r2SCAN predicts that Sr4Cu2WMoO12 (P4/m, no. 83) has a 16 component of the elastic stiffness tensor in Voigt notation of 2.9 GPa.
r2SCAN shifted to the HSE06 gap + spin-orbit coupling gives Ag2Pb3Br8 (C2/m, no. 12) a photon energy hν at the 1 per micron onset of direct absorption of 3.07 eV, a calculated E_onset − Eg of 0.12 eV, a photon energy hν at the 10 per micron onset of direct absorption of 3.40 eV, a direct absorption coefficient at 589 nm of 0.00 per μm and an ideal PCE at 0.5 μm absorber thickness (direct transitions only) of 3.8 %.